{"formula": "Mg₂TiSiN₄", "sg": "Pmn2₁", "xc": "r²SCAN", "energy above hull [meV/atom]": 94, "cohesive energy [eV/atom]": 5.36, "density [g/cm³]": 3.27}
{"formula": "InP₀.₂₄₄Sb₀.₇₅₆", "sg": "F4̄3m", "case": "disordered solid solution", "xc": "HSE06", "calculated band gap with spin-orbit coupling [eV]": 0.24, "calculated gap bowing [eV]": 1.05}
{"formula": "TiTe5", "sg": "Cmcm", "case": "(010) surface", "xc": "r2SCAN+rVV10", "work function [eV]": 4.52}
{"formula": "ordered Hf₀.₅Zr₁.₅CSe", "sg": "P3m1", "xc": "r²SCAN", "unscreened plasma energy of free electrons [eV]": 3.00, "least unscreened plasma energy over polarisations [eV]": 2.30, "lowest plasmon [eV]": 20.55, "plasmonic quality −ε1/ε2 at 633 nm": 0.12, "sunlight absorbed by an opaque piece [%]": 49, "daylight through a 10 nm film [%]": 43}
{"formula": "CaAuInGa", "sg": "Cmc2₁", "case": "(0 1 0) slab, 10.5 Å film", "xc": "PBEsol", "work function [eV]": 3.26}
{"formula": "CaZnCdSeO₆", "sg": "R3", "xc": "PBEsol", "remark": "doubtful: the cells may differ in a second way, such as a distortion that only some of them made, so their differences needn't come from the stated change", "onset of strong absorption (10 per μm) [eV]": 3.041}
{"formula": "HgAsP", "sg": "P3m1", "xc": "r2SCAN+rVV10 shifted to the HSE06 gap", "refractive index at 589 nm (across c)": 3.73, "refractive index at 589 nm (along c)": 3.70}
{"formula": "CaNb2O4", "sg": "Pbcm", "xc": "r²SCAN", "highest polar longitudinal frequency [cm-1]": 716}
{"formula": "YZrGa₄", "sg": "Immm", "xc": "r²SCAN", "colour CIELAB (L*)": 75, "colour CIELAB (a*)": 1, "colour CIELAB (b*)": 0.00, "colour CIELAB (C*)": 1}
{"formula": "Al5P2As3", "sg": "I-4m2", "case": "-1% biaxial strain in the (110) plane", "xc": "HSE06", "calculated smallest direct gap [eV]": 2.149}
{"formula": "Ba₄Hf₃O₁₀", "sg": "I4/mmm", "case": "Baᵢ", "xc": "r2SCAN with HSE06 band edges", "unpaired electrons (charge +2)": 0.00, "unpaired electrons (charge +1)": 1, "unpaired electrons (charge 0)": 0.00}
{"formula": "PaIn", "sg": "P6̄m2", "xc": "the bands' velocities (r2SCAN, with PBEsol's spin-orbit correction)", "plasma energy in r2SCAN, with any correction for spin-orbit coupling [eV]": 5.63}